{"compound": "Bi7O5F11", "space_group": "C2", "method": "r²SCAN", "calculated Kane energy of the transition across the least direct gap [eV]": 0.29}
{"compound": "spinel manganous ferrite", "space_group": "Fd-3m", "method": "r²SCAN+U", "calculated Kane energy of the transition across the least direct gap [eV]": 0.03, "calculated height of the onset of absorption above the band gap [eV]": 0.62, "birefringence at 589 nm": 0.000, "refractive index at 589 nm": 2.73, "observed": "refractive index = 2.3 (jacobsite, at 589 nm)"}